Task: estimate the r2SCAN+D4 result for TaN2H in No. 62.
Answer: unit cell volume (16 atoms) 136.3 Å³ and volume per atom 8.520 Å³

Q: What does r2SCAN give for Ga2PSb in I-42d?
A: The unit cell volume is 386.0 Å³, the number of formula units Z is 4 and the volume per atom is 24.13 Å³.

Task: estimate the HSE06 result for Cu4CoSnSiS7 in No. 1 (remark: not the ground state).
Answer: unit cell volume (Z = 1) 266.6 Å³ and volume per atom 19.04 Å³

Q: What does r2SCAN+rVV10 give for Pd4Ni2Si3 in No. 38?
A: The unit cell volume is 232.4 Å³ and the number of atoms in the cell is 18.

Q: What does r2SCAN+rVV10 give for KAgFe2Te4 in P2?
A: The unit cell volume is 262.2 Å³ and the number of atoms in the cell is 8.

Task: estimate the Stillinger-Weber (force field) result for Cd2Hg2ZnSe4S in No. 8.
Answer: unit cell volume 523.2 Å³ and number of formula units Z 2

Q: What does r2SCAN+D3(BJ) give for Ba2GeI6 in No. 166?
A: The unit cell volume (hexagonal axes) is 1251 Å³ and the number of atoms in the cell is 27.

Q: What does r2SCAN give for ordered K0.5Na0.5Co2As2 in No. 123?
A: The unit cell volume is 179.8 Å³, the number of atoms in the cell is 10 and the volume per atom is 17.98 Å³.

Task: estimate the SevenNet-0 (machine-learned potential) result for ZrTi2NiSi4 in No. 6.
Answer: unit cell volume (Z = 1) 126.1 Å³

Task: estimate the optB88-vdW result for CaMn2O8 in No. 164.
Answer: unit cell volume 158.7 Å³ and number of atoms in the cell 11

Q: What does r2SCAN give for Mo6ZnSi in No. 200?
A: The unit cell volume (8 atoms) is 117.9 Å³.

Task: estimate the HSE06+D3 result for CuSbS2 (copper antimony disulfide) in No. 62.
Answer: unit cell volume 315.7 Å³ and number of atoms in the cell 16

Q: What does r2SCAN+rVV10 give for La2Ni2Te5 in No. 194?
A: The unit cell volume is 503.1 Å³, the number of formula units Z is 2 and the volume per atom is 27.95 Å³.

Task: estimate the r2SCAN result for Ti3C2N in No. 164.
Answer: unit cell volume (6 atoms) 59.46 Å³

Q: What does r2SCAN give for MgSiPSb in No. 9?
A: The unit cell volume is 401.0 Å³ and the number of formula units Z is 4.

Task: estimate the r2SCAN result for Th2Co3Au in No. 187.
Answer: unit cell volume 120.7 Å³ and number of formula units Z 1

Q: What does r2SCAN+rVV10 give for ordered Ta0.5Nb0.5OBr2I in No. 8?
A: The unit cell volume (20 atoms) is 553.5 Å³ and the volume per atom is 27.68 Å³.

Q: What does LDA give for KTlH2Cl4 in No. 97?
A: The unit cell volume (16 atoms) is 345.1 Å³.

Q: What does PBE give for TaNbO5 in No. 38?
A: The unit cell volume (14 atoms) is 197.3 Å³ and the volume per atom is 14.09 Å³.

Q: What does PBEsol give for TiMo2SiC4 in P3m1?
A: The unit cell volume (Z = 1) is 96.80 Å³.

Task: estimate the r2SCAN result for Li5Pt3Sb3 in No. 119.
Answer: unit cell volume 367.0 Å³ and number of formula units Z 2

Task: estimate the r2SCAN result for PdPt2Au in No. 166.
Answer: unit cell volume (hexagonal axes) 377.5 Å³ and number of formula units Z 6

Task: estimate the SevenNet-l3i5 (machine-learned potential) result for ZnSiO3 (zinc metasilicate) in No. 155.
Answer: unit cell volume (hexagonal axes) 276.5 Å³ and number of formula units Z 6

Task: estimate the r2SCAN result for tau-Ni21B6Sb2.
Answer: unit cell volume 1155 Å³, number of atoms in the cell 116 and volume per atom 9.960 Å³

Q: What does r2SCAN give for SrPdCuZn2 in No. 44?
A: The unit cell volume (Z = 2) is 192.8 Å³ and the volume per atom is 19.28 Å³.

Q: What does r2SCAN give for La2Ru3Ge5 in No. 72?
A: The unit cell volume (Z = 4) is 746.8 Å³.

Task: estimate the r2SCAN result for HgGa2Se2S2 in No. 5.
Answer: unit cell volume 342.9 Å³ and number of atoms in the cell 14

Q: What does PBEsol give for Cs4OBrI in No. 107?
A: The unit cell volume (14 atoms) is 612.4 Å³ and the volume per atom is 43.74 Å³.

Task: estimate the r2SCAN result for Na2AgIn3S6 in No. 12.
Answer: unit cell volume (Z = 2) 493.6 Å³

Task: estimate the PET-MAD-S 1.6 (machine-learned potential) result for SbSc3S4Te2 in No. 8.
Answer: unit cell volume (Z = 2) 656.6 Å³ and volume per atom 32.83 Å³

Q: What does PET-MAD-S 1.6 (machine-learned potential) give for Hf2CuAl in No. 225?
A: The unit cell volume (Z = 4) is 281.5 Å³.

Q: What does HSE06 give for Fe3MoO6 in No. 148?
A: The unit cell volume (hexagonal axes, 30 atoms) is 327.3 Å³.